DFT results

r2SCAN predicts that Hf4AgN2S in P-6m2 has an electrical resistivity at 300 K of 45 μΩ-cm.
OFR2 gives PtAg2 in P-3m1 a density of 14.24 g/cm³ and a total DOS at the Fermi energy of 0.36 per eV per atom.
r²SCAN+rVV10 predicts that C9H17NO6 in P2_1 has an elastic modulus c11 of 32.1 GPa, an elastic modulus c12 of 13.5 GPa, an elastic modulus c13 of 25.7 GPa, an elastic modulus c22 of 31.9 GPa, an elastic modulus c23 of 9.7 GPa and an elastic modulus c33 of 47.5 GPa.
r²SCAN+D3(BJ) gives urea (CH4N2O) in P-421m (at 6 GPa) an orientationally averaged effective hole mass (harmonic average) of 4.126 m₀.